DFT results

Calculations on electron carriers in AgBaSe$_{3}$Y (Cmcm) with HSE06 + SOC yield a Seebeck coefficient at 300 K (doping 1e+18 per cm³) of -444 μV/K, a Seebeck coefficient at 300 K (doping 1e+19 per cm³) of -251 μV/K, a Seebeck coefficient at 300 K (doping 1e+20 per cm³) of -92 μV/K and a Seebeck coefficient at 300 K (doping 1e+21 per cm³) of -24 μV/K. Calculations on beta-O$_{2}$Te (100) (half a plane of Te termination above half a plane of O, half a plane of O, half a plane of O, half a plane of O, half a plane of Te and Te, from the bulk band edges) with HSE yield a surface ionization energy of 5.88 eV. Calculations on FeH$_{6}$K$_{2}$Li (P-3m1) with r²SCAN yield a largest spin moment within a sphere of 0.87 μB. Calculations on 2H-NbSe$_{2}$ (P6$_{3}$/mmc) with HSE yield a density of states within about 0.2 eV of the Fermi level of 0.756 states/eV per atom. With r²SCAN+rVV10, we obtain for Bi$_{2}$PbS$_{4}$ (Pnma) an electrons per atom (filled shells, Pb 6s) of 1.9, a band centre from the valence band top (filled shells, Pb 6s) of -6.87 eV, an electrons per atom (filled shells, Pb 6p) of 1.5, an electrons per atom (filled shells, Bi 6s) of 2.0, a band centre from the valence band top (filled shells, Bi 6s) of -9.98 eV and an electrons per atom (filled shells, Bi 6p) of 2.2. Calculations on CoGeMg (P4/nmm) with r²SCAN yield an interband ε2 (0.5 eV) of 27, an interband ε2 (0.75 eV) of 17, an interband ε2 (1 eV) of 23, an interband ε2 (1.25 eV) of 24, an interband ε2 (1.5 eV) of 20 and an interband ε2 (2 eV) of 12. With DD-RSH-CAM, we obtain for a vacant hydrogen site (VH) in C$_{8}$H$_{12}$Br$_{2}$O$_{4}$ (P2$_{1}$/c) a transition level above valence band (+1/0) of 2.84 eV, a transition level below conduction band (+1/0) of 5.40 eV, a transition level above valence band (0/-1) of 4.51 eV and a transition level below conduction band (0/-1) of 3.73 eV. With r²SCAN, we obtain for BRh$_{6}$Th$_{2}$ (Fm-3m) a states at the Fermi level of 0.74 per eV per atom. With r²SCAN, we obtain for CdMgS$_{2}$ (Cm) an energy of formation of -1.23 eV/atom. Calculations on TaC(100) on Ca$_{3}$BiN(100) with r²SCAN+rVV10 yield a shortest distance across of 1.87 Å and an interface dipole of 1.52 eV. With r²SCAN, we obtain for Cu$_{4}$S$_{3}$Tl (P4/mmm) a shear modulus of 18 GPa and a Young's modulus of 49 GPa. With r²SCAN+rVV10, we obtain for SrSc2Se4 (P2/m) a density of 4.36 g/cm³, an energy above competing phases of 44 meV/atom and a cohesive energy of 5.09 eV/atom. With r²SCAN, we obtain for Mg in dilute solid solution in alpha-MoSi$_{2}$ (remark: it replaces Si) a heat of solution at saturation of 0.97 eV and a change of volume of 5.0 Å³ per solute atom. With r²SCAN, we obtain for CaIn$_{2}$Sn$_{2}$ (Cmcm) a states at the Fermi level per eV per atom of its element (Ca 3d) of 0.37, a states at the Fermi level per eV per atom of its element (In 5s) of 0.16, a states at the Fermi level per eV per atom of its element (In 5p) of 0.31, a states at the Fermi level per eV per atom of its element (Sn 5s) of 0.081 and a states at the Fermi level per eV per atom of its element (Sn 5p) of 0.54. Calculations on CeGdCu2O2Se2 (P4mm) with r²SCAN yield an other spins edge below the valence band top of 1.02 eV and an other spins edge above the conduction band bottom of 0.32 eV. Calculations on Cu$_{4}$Hf$_{2}$Si$_{4}$Ti (Immm) with r²SCAN yield an electrons per atom (filled shells, Hf 5d) of 3.3, a band centre from the Fermi level (filled shells, Hf 5d) of -3.32 eV, an electrons per atom (filled shells, Ti 3d) of 3.0, a band centre from the Fermi level (filled shells, Ti 3d) of -1.91 eV, an electrons per atom (filled shells, Cu 3d) of 9.7 and a band centre from the Fermi level (filled shells, Cu 3d) of -4.45 eV. With rSCAN, we obtain for KNb$_{2}$O$_{6}$Rb (Amm2) (remark: doubtful: it includes the strain energy of another functional's geometry) an energy of formation of -2.77 eV/atom. With r²SCAN+U, we obtain for B$_{2}$Mg$_{3}$MnO$_{8}$ (C2/m) (evaluated at temperature T = 300 K) a cubic forces at classical thermal displacements percent of harmonic of 13, a four phonon percent of heat carrying phonons scattering of 5 and a tunnelling percent of conductivity of 2. Calculations on C$_{12}$H$_{12}$CdI$_{2}$N$_{2}$ (C2/c) with r²SCAN+rVV10 yield a bulk over shear modulus of 2.63, a longitudinal sound speed of 2.67 km/s, a transverse sound speed of 1.34 km/s, a mean sound speed of 1.51 km/s, a Debye temperature of 195 K and a minimum lattice thermal conductivity of 0.57 W/(m K). Calculations on AlY (Cmcm) with r²SCAN yield a mean on site force constant (Y) of 79 N/m and a mean on site force constant (Al) of 95 N/m. Calculations on Cu$_{2}$Li$_{2}$Se$_{4}$Th (C2/m) with r²SCAN shifted to the HSE06 gap yield a calculated onset above band gap of 0.81 eV, an onset of direct absorption at 10 per μm of 2.92 eV, a direct absorption at 589 nm of 0.61 per μm and an efficiency of an ideal solar cell 0.5 μm thick by direct absorption of 13.7 %. Calculations on HgPb$_{2}$Sn$_{2}$Te$_{5}$ (Imm2) with v2-sregTM yield a density of states within about 0.2 eV of the Fermi level of 0.249 states/eV per atom. With r²SCAN, we obtain for an iron atom occupying a cobalt lattice site ($\mathrm{Fe_{Co}}$) in CoMoTiV (P4mm) (substituted fraction x = 1/8) (remark: doubtful) a density of states within about 0.4 eV of the Fermi level of 0.797 states/eV per atom, a spin polarisation near the Fermi level of 15.34 %, a net spin moment of the cell of 4.621 μB and a largest spin moment on one atom of 1.913 μB. With r²SCAN, we obtain for WMoO6 (Amm2) a shear modulus of 60 GPa and a Young's modulus of 155 GPa. Calculations on Li3VTe4 (P-43m) with r²SCAN+SOC yield a mean electron mass of 1.91 m_e. With r²SCAN, we obtain for B$_{6}$Hf$_{2}$Zr (P6/mmm) a bulk modulus of 252 GPa. Calculations on O$_{6}$TiY$_{2}$Zn (P2$_{1}$/c) with r²SCAN yield a bulk over shear modulus of 2.32, a longitudinal sound speed of 7.18 km/s, a transverse sound speed of 3.76 km/s, a mean sound speed of 4.20 km/s, a Debye temperature of 556 K and a minimum lattice thermal conductivity of 1.6 W/(m K). Calculations on Be$_{2}$Mg$_{3}$Se$_{2}$Te$_{3}$ (R3m) ((0001)-plane biaxial strain: +1%) with SCAN+rVV10 yield a volume of 26.4 Å³/atom. Calculations on KNa4I5 (Immm) with r²SCAN+rVV10 yield an energy above hull of 13 meV/atom, a cohesive energy of 2.78 eV/atom, a density of 3.65 g/cm³ and a formation energy with spin-orbit coupling of -1.489 eV/atom. Calculations on the inner-shell 2p3/2 electrons of Al atoms in AlO$_{4}$W (C2/m) with r²SCAN+U yield a binding energy from the valence band top of 74.03 eV. Calculations on Be$_{2}$H$_{6}$Mg (Ibam) with r²SCAN yield a mean electron mass of 0.61 m_e. With r²SCAN, we obtain for Al$_{7}$Ni$_{2}$Y$_{3}$ (R-3m) (remark: metallic, and in good metals electrons carry most of the heat) a bulk over shear modulus of 1.37, a longitudinal sound speed of 6.63 km/s, a transverse sound speed of 4.03 km/s, a mean sound speed of 4.45 km/s, a Debye temperature of 507 K and a minimum lattice thermal conductivity of 1.2 W/(m K).